tetragonal MgInBr₂Cl (P4/mmm) (uniaxial [110] strain of +3%, laterally clamped) was studied in HSE06 hybrid DFT, where its lowest optical phonon at the zone centre (negative if imaginary) equals -32.80 cm⁻¹.
Nb3Rh (Pm-3n) (-0.75% biaxial strain in the (001) plane) was studied in HSE06 hybrid DFT, where its lowest optical phonon at the zone centre (negative if imaginary) equals 109.3 cm⁻¹.
Within r2SCAN meta-GGA, monoclinic SrAgI₂Br (C2) is found to have a lowest optical phonon at the zone centre (negative if imaginary) of 14.03 cm⁻¹, a mean electronic relative permittivity of 3.899 and a long-wavelength refractive index (mean over directions) of 1.975.
Within PET-OMAD-S (machine-learned potential), MgPtGa3 (I4mm) is found to have a lowest optical phonon at the zone centre (negative if imaginary) of 103.3 cm⁻¹.
MoP2 (Cmc21) (-2% biaxial strain in the (100) plane) was studied in PET-MAD-S 1.6 (machine-learned potential), where its lowest optical phonon at the zone centre (negative if imaginary) equals 203.7 cm⁻¹.
Within r2SCAN meta-GGA, tetragonal IrPt₄ (I4/m) (uniaxial [110] strain of +2%) is found to have a lowest optical phonon at the zone centre (negative if imaginary) of 88.41 cm⁻¹.
Within PBEsol+D3(BJ), orthorhombic MgCd₂S₂Se (Imm2) is found to have a lowest optical phonon at the zone centre (negative if imaginary) of 40.82 cm⁻¹.
Within HSE06 hybrid DFT, tetragonal Ba₃ZnN₂O (P4/mmm) is found to have a lowest optical phonon at the zone centre (negative if imaginary) of 36.01 cm⁻¹.
tetragonal Ti₃Co₅Al₂ (P4/mmm) was studied in PET-OMat-S (machine-learned potential), where its lowest optical phonon at the zone centre (negative if imaginary) equals 83.13 cm⁻¹.
Within DFT (PBEsol), tetragonal Pd₄Ni (I4/mmm) (uniaxial [110] strain of +1%) is found to have a lowest optical phonon at the zone centre (negative if imaginary) of 91.94 cm⁻¹.
orthorhombic IrPtAl₂ (Pmmm) was studied in MACE-MPA-0 (machine-learned potential), where its lowest optical phonon at the zone centre (negative if imaginary) equals 69.46 cm⁻¹.
hexagonal La₂AgCd₃ (P6̄m2) was studied in PET-OMAD-S (machine-learned potential), where its lowest optical phonon at the zone centre (negative if imaginary) equals 54.32 cm⁻¹.
Within SevenNet-l3i5 (machine-learned potential), hexagonal SrPd₂Al₃ (P6/mmm) (lattice parameters set to SrCu₂Al₃ values) is found to have a lowest optical phonon at the zone centre (negative if imaginary) of 86.77 cm⁻¹.
cubic GaTaO₄ (F4̄3m) was studied in DFT (PBEsol), where its lowest optical phonon at the zone centre (negative if imaginary) equals 27.89 cm⁻¹, its mean electronic relative permittivity equals 2.348, its long-wavelength refractive index (mean over directions) equals 1.532 and its birefringence (extraordinary less ordinary index) equals 0.000.
Within r2SCAN meta-GGA, tetragonal NaPtPS₄ (I4/mcm) (under an applied pressure of 1.5 GPa) is found to have a lowest optical phonon at the zone centre (negative if imaginary) of 61.06 cm⁻¹, a mean electronic relative permittivity of 5.325 and a long-wavelength refractive index (mean over directions) of 2.308.
Within DFT (PBEsol), trigonal CoPd₂Si₆ (P3̄m1) is found to have a lowest optical phonon at the zone centre (negative if imaginary) of 43.12 cm⁻¹, a resistivity from phonons at 300 K (in the basal plane) of 18.46 μΩ cm, a resistivity from phonons at 300 K (along c) of 27.59 μΩ cm, an electron-phonon coupling constant λ of 0.402 and an electrons' mean free path at 300 K of 9.723 nm.